Q: What does r²SCAN+U+rVV10 give for Mn$_2$PbO$_4$ [P$\bar{1}$, No. 2]?
A: The D$_{calc}$ is 6.99 g/cm³ and the decomposition energy (negative if stable) is 22 meV/atom.

Task: estimate the r2SCAN result for MnSe [P$\bar{4}$3m, No. 215].
Answer: D$_{calc}$ 3.95 g/cm³ and cohesive energy (E$_{coh}$) 3.61 eV atom⁻¹
When MnSe (Fm-3m) is measured, the density is 5.59 g/cm³. When MnSe (α, Fm-3m) is measured, the cohesive energy is 697.5 kJ/mol (298 K, mass spectrometry).

Q: What does r²SCAN+rVV10 give for KGe$_2$I$_5$ [I4/mcm, No. 140]?
A: The D$_{calc}$ is 4.66 g/cm³, the decomposition energy (negative if stable) is 56 meV/atom and the cohesive energy (E$_{coh}$) is 2.64 eV atom⁻¹.

Task: estimate the r²SCAN+rVV10 result for TaO$_2$F [Pmma, No. 51] (NSP calculation).
Answer: D$_{calc}$ 6.48 g/cm³ and cohesive energy (E$_{coh}$) 6.99 eV atom⁻¹

Q: What does r2SCAN give for PbZnO2 [P4mm]?
A: The D$_{calc}$ is 7.31 g/cm³, the decomposition energy (negative if stable) is 255 meV/atom and the cohesive energy (E$_{coh}$) is 3.68 eV atom⁻¹.

Task: estimate the r2SCAN result for MnScC$_2$ [P6$_3$/mmc, No. 194].
Answer: D$_{calc}$ 4.84 g/cm³, decomposition energy (negative if stable) 3 meV/atom, cohesive energy (E$_{coh}$) 6.00 eV atom⁻¹ and D(E$_F$) 0.28 per eV per atom

Q: What does rev-vdW-DF2 give for CdBiO$_2$I [P4mm, No. 99]?
A: The D$_{calc}$ is 6.89 g/cm³.

Task: estimate the PBE result for Sc$_2$BC$_2$ [I4/mmm, No. 139].
Answer: D$_{calc}$ 3.49 g/cm³, decomposition energy (negative if stable) -23 meV/atom, cohesive energy (E$_{coh}$) 6.62 eV atom⁻¹ and D(E$_F$) 0.36 per eV per atom